Calculated properties

Ti4Sn (P21/m), temperature: 300
functional: Boltzmann equation in PET-OMat, on a structure that the potential relaxed and DFT didn't
remark: without scattering by electrons or spins; metallic, and in good metals electrons carry most of the heat; the lattice part leaves out scattering by electrons, so may be too high
mean lattice thermal conductivity at 300 K by the Boltzmann equation in a learned potential: 4.18 W/(m K)
lattice thermal conductivity in its best direction at 300 K by the Boltzmann equation in a learned potential: 4.73 W/(m K)
lattice thermal conductivity in its worst direction at 300 K by the Boltzmann equation in a learned potential: 3.71 W/(m K)
ratio of the best direction's lattice thermal conductivity to the worst's at 300 K by the Boltzmann equation in a learned potential: 1.28
mean lattice thermal conductivity with one isotope of each element at 300 K by the Boltzmann equation in a learned potential: 4.25 W/(m K)
lattice thermal conductivity along a at 300 K by the Boltzmann equation in a learned potential: 3.72 W/(m K)

RaZnAlSbTe2(100) surface (P2221)
functional: r2SCAN+rVV10
surface semilocal ionisation energy: 4.38 eV
surface semilocal electron affinity: 3.29 eV